DFT results

When Na2B2Se7 [C2/c, monoclinic] is calculated with DFT-r2SCAN, the ε_inf is 5.70.
When La2NCl3 [Ibam, orthorhombic] is calculated with DFT-r2SCAN, the ε_inf is 4.08, the frequency of the lowest-lying optic mode at the zone centre is 29 cm⁻¹, the highest zone-centre vibrational frequency including the LO shift is 559 cm⁻¹ and the mean wavenumber of the polar vibrational modes is 32 cm⁻¹.
We ran DFT-r2SCAN on RbB2F7 [P1, triclinic] and found that its ε_inf is 1.76.
We ran DFT-r2SCAN on hieratite (K2SiF6) and found that its ε_inf is 1.86, its frequency of the lowest-lying optic mode at the zone centre is 69 cm⁻¹ and its highest zone-centre vibrational frequency including the LO shift is 807 cm⁻¹.
We ran DFT-r2SCAN on ThOTe [P4/nmm] and found that its ε_inf is 9.76.
We ran DFT-r2SCAN on Rb2WO4 [C2/m] and found that its ε_inf is 2.54, its frequency of the lowest-lying optic mode at the zone centre is 38 cm⁻¹ and its highest zone-centre vibrational frequency including the LO shift is 938 cm⁻¹.
When ZrF4 [P21/c, monoclinic] is calculated with DFT-r2SCAN, the ε_inf is 2.71, the frequency of the lowest-lying optic mode at the zone centre is 101 cm⁻¹, the highest zone-centre vibrational frequency including the LO shift is 666 cm⁻¹ and the mean wavenumber of the polar vibrational modes is 244 cm⁻¹.
When NaCuZrS3 [Cmcm] is calculated with DFT-r2SCAN, the ε_inf is 7.97.
When Ga3IrSeS2 [Cm] is calculated with DFT-r2SCAN, the ε_inf is 10.39.
When AgSbP2S6 [P21] is calculated with DFT-r2SCAN, the ε_inf is 6.60, the frequency of the lowest-lying optic mode at the zone centre is 36 cm⁻¹ and the highest zone-centre vibrational frequency including the LO shift is 646 cm⁻¹.
When Ba3Te2O9 [P63/mmc, hexagonal] is calculated with DFT-r2SCAN, the ε_inf is 3.34, the frequency of the lowest-lying optic mode at the zone centre is -45 cm⁻¹ and the highest zone-centre vibrational frequency including the LO shift is 770 cm⁻¹.
We ran DFT-r2SCAN on KMgScTe3 [Cmcm, orthorhombic] and found that its ε_inf is 6.40, its wavenumber of the softest optical phonon is 35 cm⁻¹, its highest zone-centre vibrational frequency including the LO shift is 304 cm⁻¹, its highest principal index of refraction is 2.70 and its largest principal component of the Born dynamical charge on scandium is 4.92 e.